[DFT (r2SCAN)] LiSrP in P63/mmc: highest polar longitudinal optical phonon frequency = 447 cm⁻¹
[r²SCAN+U+rVV10 and HSE06] iron(III) chloride in P312: highest polar longitudinal optical phonon frequency = 346 cm⁻¹
[r²SCAN and r²SCAN+rVV10] Ca(SCN)2·2H2O in Pnma: highest polar longitudinal optical phonon frequency = 3524 cm⁻¹
[r²SCAN and r²SCAN+rVV10] SrSe2 in I4/mcm: highest polar longitudinal optical phonon frequency = 183 cm⁻¹
[r²SCAN and HSE06] AgGeF6 in P-1: highest polar longitudinal optical phonon frequency = 716 cm⁻¹
[r²SCAN and r²SCAN+rVV10] palladium phosphide sulfide in Pbcn: highest polar longitudinal optical phonon frequency = 491 cm⁻¹
[DFT (r2SCAN)] Sr2Al2O5 in Ima2: highest polar longitudinal optical phonon frequency = 899 cm⁻¹
[DFT (r2SCAN)] SrHfV2O8 in C2/m: highest polar longitudinal optical phonon frequency = 995 cm⁻¹
[DFT (r2SCAN)] SrTiN2 in P4/nmm: highest polar longitudinal optical phonon frequency = 848 cm⁻¹
[r²SCAN and r²SCAN+rVV10] SnTe2Se6 in C2/m: highest polar longitudinal optical phonon frequency = 242 cm⁻¹
[r²SCAN+U and PBEsol+U] MnTiVSe4 in Cm: highest polar longitudinal optical phonon frequency = 315 cm⁻¹
[DFT (r2SCAN)] Y3SbO3 in C2/m: highest polar longitudinal optical phonon frequency = 590 cm⁻¹